crystal; space group; system; functional; DC dielectric constant specified in the AMSET settings; effective polar optical phonon energy [meV]
Ge2SeS2; Cc; -; phonons at Γ and the response to a field (r2SCAN+rVV10); 9.3; 28
ScB3O6; C2; -; phonons at Γ and the response to a field (r2SCAN+rVV10); 6.9; 71
GeSiTe3; R-3; temperature: 600, bands: hse06, carriers: electrons, doping: 19; phonons at Γ and the response to a field (r2SCAN+rVV10); 10.4; 25
cadmium diarsenide; Aea2; temperature: 300, bands: hse06, carriers: holes, doping: 19; phonons at Γ and the response to a field (r2SCAN+rVV10); 12.4; 16